DFT results

* B2 HfCo (space group Pm-3m): r²SCAN+rVV10 E_coh 6.25 eV per atom
* CsRbTl₂Hg₂S₄ (space group P2), -0.5% biaxial strain in the (001) plane: r2SCAN meta-GGA computed electronic band gap 1.86 eV
* Na₂RhTeO₆ (space group R3): r2SCAN meta-GGA magnetization M 0.00 μB per atom
* C₈H₁₅ClN₂O (space group P1̄): r²SCAN+rVV10 number of electrons in occupied 2p states per N atom 3.0, VBM-referenced center of mass of the occupied N 2p partial DOS -6.08 eV, number of electrons in occupied 3p states per Cl atom 5.8, VBM-referenced center of mass of the occupied Cl 3p partial DOS -0.33 eV
* CaHfGe₂O₇ (space group C2), conduction electrons: r²SCAN + SOC thermopower S with 1e+18 carriers/cm³ at 900 K -539 uV/K, thermopower S with 1e+19 carriers/cm³ at 900 K -342 uV/K, thermopower S with 1e+20 carriers/cm³ at 900 K -160 uV/K
* MAB phase Mo₂AlB₂: r2SCAN meta-GGA resistivity–mean free path product along the worst axis 29.8 ×10⁻¹⁶ Ω m²
* La2CuGe2 (space group C2/m): r2SCAN meta-GGA resistivity–mean free path product along the worst axis 126 ×10⁻¹⁶ Ω m²
* BaEu₂Cu₆Al₃ (space group C2/m): DFT (PBEsol) mean atomic volume 20.2 Å^3/atom
* Th₂N₂Se (space group P6₃/mmc): r2SCAN meta-GGA hull distance 13 meV per atom, E_coh 6.99 eV per atom, D_calc 9.27 g/cm3, SOC-corrected formation energy -2.190 eV per atom; vs measured: Th2N2Se (Ce2O2S type, P-3m1): density 9.43 g/cm³ (X-ray density, X-ray diffraction)
* Cd₃MgSe₃Te (space group P3m1): PET-MAD-S 1.6 (machine-learned potential) formation energy from the elements -0.85 eV per atom
* Mg₂Rh₄SnGe (space group P4/mmm): r2SCAN meta-GGA mean atomic volume 14.7 Å^3/atom
* Ca2PbSnCl8 (space group P2/m): r²SCAN shifted to the HSE06 gap + SOC refractive index n for 589 nm light polarised at 36° to the c axis 1.94, real part of the refractive index at 589 nm with the electric field 36° off the a axis 1.96, refractive index along the b axis at 589 nm 1.98
* Mo0.5W0.5S2 on WS2: r²SCAN+rVV10 interface binding energy 17.94 meV/Å², d_int 3.405 angstrom, interface dipole energy -0.008 eV
* Cs2RbScF6, (110) film, about 13 Å thick (on the ordered crystal's own axes), with H for the outermost F: HSE06 hybrid DFT computed min. direct gap 4.026 eV
* C₁₆H₁₅N₃O (space group P1̄): r²SCAN+rVV10 E(VB) − E(VB−1) 0.12 eV
* MgZn(SO₄)₂ (space group P2₁/c): GW (G0W0@r²SCAN) computed electronic band gap 8.40 eV
* BaSrAgB₂S₆ (space group Cm): HSE06 hybrid DFT computed electronic band gap 0.00 eV
* TiPdZnAl (space group F4̄3m): r2SCAN meta-GGA formation energy from the elements -0.53 eV per atom
* Mg₂ZnS₃ (space group Cc), nitrogen-for-sulfur substitution, site 4a at 0.38 0.24 0.62: r²SCAN with HSE06 band edges (remark: further charges may be stable) ZPL (e⁻ capture at q = 0) 3.04 eV, relaxation energy for electron capture in charge state 0 0.66 eV, mean energy of the phonons coupled to electron capture by a center of charge 0 43 meV, lower limit of the Huang-Rhys parameter for electron capture at q = 0 15.5, classical nonradiative multiphonon (NMP) barrier for electron capture in charge state 0 2.15 eV, emission maximum assuming radiative electron capture by a center of charge 0 2.38 eV
* BeZnS₂ (space group Pmc2₁): PET-MAD-S 1.6 (machine-learned potential) lowest zone-center optical phonon frequency (negative if imaginary) 81.63 cm^-1, isotropic average of the lattice thermal conductivity tensor at room temperature 22.39 W m⁻¹ K⁻¹, isotropic average of the lattice thermal conductivity tensor at room temperature in the absence of isotopic disorder 23.90 W m⁻¹ K⁻¹
* In5Pb2Te2 (space group P4/nmm), (001) surface: r²SCAN+rVV10 vacuum work function 3.88 eV
* Zr₄Co₄Si₇ (space group I4/mmm): r2SCAN meta-GGA (remark: metallic, and in good metals electrons carry most of the heat) Pugh ratio (K/G) 1.48, speed of sound (longitudinal) 7.52 km s⁻¹, shear wave velocity 4.48 km s⁻¹, average sound velocity 4.96 km s⁻¹, θD 613 K, amorphous limit of the lattice thermal conductivity 1.6 W m⁻¹ K⁻¹
* Ca₃Au₉Sn₂ (space group Immm): r2SCAN meta-GGA Au–Au nearest-neighbor distance 2.67 angstrom, dNN(Au–Sn) 2.80 angstrom, dNN(Ca–Au) 3.15 angstrom
* Mg2Ga (space group P-62m), (10-10) surface, 9.4 Å film: r2SCAN meta-GGA average nearest-neighbour interatomic distance 2.813 angstrom, slab thickness between the outermost nuclei 7.718 angstrom, shortest nearest-neighbor distance 2.755 angstrom
* La₃GeS₂ (space group P3̄m1), (112̄0)-oriented surface, 6.4 Å film: PET-OMat-S (machine-learned potential) E_surf 0.98 J/m2
* TaNbInC (space group P6̄m2): r2SCAN meta-GGA phonon resistivity ρph perpendicular to c at room temperature 18.98 μΩ·cm, phonon contribution to the c-axis resistivity at room temperature 43.91 μΩ·cm, electron-phonon coupling constant λ 0.394, electronic mean free path at room temperature 6.714 nm
* Sr₅Ge₅Si₂ (space group C2/m): r2SCAN meta-GGA free-carrier plasma energy without interband screening 2.93 eV, lowest principal unscreened plasma frequency 1.58 eV, lowest plasmon energy ħω_pl 12.87 eV, solar absorptance of an opaque sample 54 %, width of the photon-energy range with hyperbolic dispersion 0.11 eV
* Au4SnBi2Sb (space group I4/mmm): r²SCAN+rVV10 free-carrier plasma energy without interband screening 8.28 eV, lowest principal unscreened plasma frequency 7.35 eV, lowest plasmon energy ħω_pl 9.73 eV, −ε1/ε2 at 633 nm 1.2, solar absorptance of an opaque sample 15 %, luminous transmittance of a 10 nm thick film 14 %
* Cs₂Mg(H₂P₂O₇)₂·2H₂O (space group P1̄): r2SCAN meta-GGA hull distance 0.0 meV per atom, E_coh 4.59 eV per atom, D_calc 2.89 g/cm3
* Ca₃InAs₂N (space group Immm), conduction electrons: r²SCAN + SOC (remark: The undoped crystal's own electrons and holes change the coefficient by 10 μV/K or more up to 10¹⁸ per cm³ at 300 K, up to 10¹⁹ at 600 K and up to 10²⁰ at 900 K, and the second set's often at heavier doping and lower temperature too. Those values hang on the gap, and on giving electrons and holes the same relaxation time. r2SCAN usually makes a gap too narrow. HSE06 gives these bands a gap of 0.02 eV) maximum S²σ/τ at room temperature for abs(S) ≥ 100 μV/K 1.8 ×10¹⁰ W/(m K² s), maximum S²σ/τ at 600 K for abs(S) ≥ 100 μV/K 15 ×10¹⁰ W/(m K² s)
* Hf₂ZrCo₄As₄ (space group Pm): HSE06 hybrid DFT computed electronic band gap 0.00 eV
* Ca8NiAu2 (space group C2/m): r2SCAN meta-GGA electronic density of states N(EF) with SO coupling 0.66 per eV per atom